## F11OV3 in P1
r2SCAN+U+rVV10 results
electron effective mass m*: 11.00 m₀

## AgAuBi2Rb4 in C2/m
r2SCAN+rVV10 results
electron effective mass m*: 0.24 m₀

## F5MoSr in C2/c
r2SCAN+U results
electron effective mass m*: 2.70 m₀

## ordered CsAl0.5In0.5C2O6 in P-1
r²SCAN results
remark: doubtful
electron effective mass m*: 1.10 m₀

## CaCl12Mn5 in C2/m
r2SCAN+U+rVV10 results
electron effective mass m*: 2.00 m₀

## B2CdO6Pb in R-3
HSE06 results
electron effective mass m*: 0.52 m₀

## Sn5S2SeTe2 in I4mm
r²SCAN results
remark: doubtful: the gap is so narrow that the bands may be inverted
electron effective mass m*: 0.16 m₀

## AgO6Sb2 in C2/m
r²SCAN results
electron effective mass m*: 1.50 m₀

## Ba2O5Pu in C2/c
r²SCAN results
electron effective mass m*: 8.20 m₀

## MnO12Re2Sr4 in R-3m
r2SCAN+U results
electron effective mass m*: 2.00 m₀

## MnO4Rb3 in C2
r2SCAN+U results
electron effective mass m*: 7.30 m₀

## C18H16N2O4 in P-1, under biaxial strain of -1% in the (100) plane
r2SCAN+D3(BJ) results
remark: doubtful
electron effective mass m*: 3.00 m₀

## In2S3 in Pbam
r2SCAN+rVV10 results
electron effective mass m*: 0.21 m₀

## Br3Nd2 in C2/m
r2SCAN+rVV10 results
electron effective mass m*: 1.40 m₀

## LaS3Y in Pnma
r2SCAN+rVV10 results
electron effective mass m*: 2.10 m₀

## Ca4SbTe2Br in Cccm
HSE06 results
remark: doubtful
electron effective mass m*: 0.34 m₀